crystal; symmetry; system; functional; remark; result
Sc3PtC4; Immm; -; DFT (r2SCAN); -; "ratio of absorption cross-section to particle volume for a small sphere suspended in water at wavelengths of 400 to 700 nm 13 μm²/μm³; ratio of absorption cross-section to particle volume for a small sphere suspended in water at wavelengths of 700 to 1350 nm 7.5 μm²/μm³"
a-Si42O5.8N52.2; -; -; r2SCAN+rVV10; a learned potential made the glass; mass density (ρ) 3.01 g/cm^3
Ca2ZnP2; Cmc21; holes; HSE06+SOC; -; "thermoelectric power at 600 K and a carrier density of 1e+18 cm⁻³ 592 μV/K; thermoelectric power at 600 K and a carrier density of 1e+19 cm⁻³ 396 μV/K; thermoelectric power at 600 K and a carrier density of 1e+20 cm⁻³ 214 μV/K; thermoelectric power at 600 K and a carrier density of 1e+21 cm⁻³ 85 μV/K"
orthorhombic Ga3La2Pd; Fmmm; -; DFT (r2SCAN); -; stiffness matrix element C44 39.0 GPa
tetragonal SeTeZn2; P4/mmm; -; PET-OMat-S (machine-learned potential); -; bulk modulus K 65 GPa
cubic AsSiV6; Pm-3; -; DFT (r2SCAN); -; "stiffness matrix element C11 342 GPa; stiffness matrix element C12 139 GPa; stiffness matrix element C44 93.5 GPa"
rhombohedral CdS; R3m; neutral cadmium vacancy (V_Cd) (site 2 of 3), 24 atoms/cell; DFT (r2SCAN); -; "total spin magnetic moment of the cell 1.91 μB; highest spin magnetic moment among all atomic sites 0.380 μB"
Cr4AlSiB4; P2/m; -; DFT (r2SCAN); -; "modulus of rigidity 185 GPa; E-modulus 443 GPa"
Mo4Nb4W3; -; film, in (110) orientation,, thickness t ≈ 9 Å (ordered-cell indices); DFT (LDA); -; DOS near E_F (about ±0.2 eV) 0.778 states/eV per atom
trigonal Al5CuTi4; P3m1; -; r2SCAN+D3(BJ)-ATM; -; DOS near E_F (about ±0.4 eV) 0.681 states/eV per atom
Ag4SnF10; I4/m; -; DFT (r2SCAN); -; net spin moment 0.13 μB per atom
Zn2Si2As3P; C2; -; DFT (r2SCAN); -; gravimetric heat capacity at constant volume (298 K) 0.398 J/(g K)
Zn7GaAl4; P-3m1; -; DFT (r2SCAN); -; "stiffness matrix element C11 116 GPa; stiffness matrix element C12 53.3 GPa; stiffness matrix element C13 84.6 GPa; stiffness matrix element C33 107 GPa; stiffness matrix element C44 52.5 GPa; stiffness matrix element C14 -18.6 GPa"
rhombohedral copper aluminum oxide (01-12)/zinc rhodium oxide (110) interface; -; -; r2SCAN+rVV10; -; "work of interfacial separation 1.49 J m-2; shortest interatomic distance across the interface 1.81 Å; interface dipole potential -0.529 eV"
stannite CuInS4Zn2; -; manganese at the zinc position (Mn_Zn), at the chemical potential limit most favorable to the defect; r2SCAN with HSE06 band edges; -; formation energy in the -1 charge state with the Fermi level at the valence band maximum 2.92 eV
rock-salt PbTe; Fm-3m; bismuth at the lead position (Bi_Pb), at the chemical potential limit most favorable to the defect; r2SCAN+rVV10 with HSE06 band edges; -; "formation energy in the +1 charge state with the Fermi level at the valence band maximum -0.43 eV; formation energy in the 0 charge state with the Fermi level at the valence band maximum 0.72 eV"
monoclinic As3Ba2Fe2PRh2; C2; -; DFT (r2SCAN); -; heat of formation -0.75 eV atom⁻¹
tetragonal HfPd2Zn; P4/mmm; -; DFT (r2SCAN); -; "Drude plasma energy ħΩ_p 4.97 eV; root-mean-square Fermi velocity 5.29 ×10⁵ m/s; product of resistivity and mean free path 11.1 ×10⁻¹⁶ Ω m²; lowest free-carrier plasma energy 4.29 eV; maximum Drude plasma frequency 5.28 eV; resistivity scaling figure of merit ρλ for the best axis 10.9 ×10⁻¹⁶ Ω m²"
tetragonal GeHfTe; P4/nmm; -; HSE06+SOC; -; "intrinsic σ/τ at room temperature 280 ×10¹⁸ per Ω m s; intrinsic σ/τ at 600 K 280 ×10¹⁸ per Ω m s; intrinsic σ/τ at 900 K 280 ×10¹⁸ per Ω m s"
orthorhombic Ag2BiS4Sb; Imma; -; DFT (r2SCAN); -; "average QTAIM atomic volume of Ag 18.9 Å^3; average QTAIM atomic volume of Bi 21.4 Å^3; average QTAIM atomic volume of Sb 20.3 Å^3; average QTAIM atomic volume of S 23.8 Å^3"
Sc2FeRh5B2; P4/mbm; (100) surface; DFT (r2SCAN); -; specific surface energy 2.38 J m-2
Ga3AlP4; I-42m; P vacancy; r2SCAN with HSE06 band edges; further charges may be stable; "ZPL energy for hole capture by the 0 charge state 1.29 eV; relaxation energy for hole capture in charge state 0 0.43 eV; mean energy of the phonons coupled to hole capture by a centre of charge 0 22 meV; S (Huang–Rhys, lower bound) for h⁺ capture at q = 0 19.2; ΔE_b (classical, nonradiative hole capture, q = 0) 0.44 eV; vertical emission energy for radiative hole capture by the 0 state 0.87 eV"
TbYCF2; P3m1; -; DFT (r2SCAN); -; "EFG V_zz (C) 0.049 ×10²¹ V/m²; η of the EFG at C 0.00"
monoclinic Na3NpS6Y2; C2/m; -; DFT (r2SCAN); -; "mean atoms-in-molecules (AIM) charge on Na 0.87 e; mean atoms-in-molecules (AIM) charge on Y 2.03 e; mean atoms-in-molecules (AIM) charge on Np 1.89 e; mean atoms-in-molecules (AIM) charge on S -1.42 e"
triclinic C24H28B2CaN16O2; P-1; -; r2SCAN+rVV10; -; "stiffness matrix element C11 16.3 GPa; stiffness matrix element C12 9.7 GPa; stiffness matrix element C13 11.4 GPa; stiffness matrix element C22 24.9 GPa; stiffness matrix element C23 12.9 GPa; stiffness matrix element C33 26.9 GPa"
Ni2TiGe; Fm-3m; -; DFT (r2SCAN); -; "mean atoms-in-molecules (AIM) charge on Ni -0.52 e; mean atoms-in-molecules (AIM) charge on Ti 1.39 e; mean atoms-in-molecules (AIM) charge on Ge -0.36 e"
monoclinic BiSb3Te6; Cm; -; r2SCAN+SOC; The undoped crystal's own electrons and holes change the coefficient by 10 μV/K or more up to 10¹⁸ per cm³ at 300 K, up to 10¹⁹ at 600 K and up to 10²⁰ at 900 K, and the second set's often at heavier doping and lower temperature too. Those values hang on the gap, and on giving electrons and holes the same relaxation time. r2SCAN usually makes a gap too narrow. HSE06 gives these bands a gap of 0.12 eV; "intrinsic thermopower at room temperature 55 μV/K; intrinsic thermopower at 600 K 46 μV/K; intrinsic thermopower at 900 K 33 μV/K"
orthorhombic AuBa2S5Zr; Cmc2_1; -; r2SCAN+rVV10; -; occupied S 3p band centre relative to E_F -2.48 eV
rhombohedral Br6KNa2Sc; R3; -; r2SCAN+rVV10 shifted to the HSE06 gap; -; "refractive index in the long-wavelength limit 1.75; high-frequency dielectric constant 3.06; n(589 nm) 1.79; birefringence Δn at long wavelengths 0.005; birefringence at 589 nm 0.006; Abbe number (ν_d) 26"
hexagonal GaNi2Y; P6_3/mmc; -; DFT (PBEsol); -; theoretical bandgap energy 0.00 eV
orthorhombic La3Rh4Sn4; Immm; -; DFT (r2SCAN); -; "ratio of absorption cross-section to particle volume for a small sphere suspended in water at wavelengths of 400 to 700 nm 15 μm²/μm³; ratio of absorption cross-section to particle volume for a small sphere suspended in water at wavelengths of 700 to 1350 nm 5.0 μm²/μm³"
α-P4S3; Pnma; (012) surface; r2SCAN+rVV10; -; specific surface energy 0.16 J m-2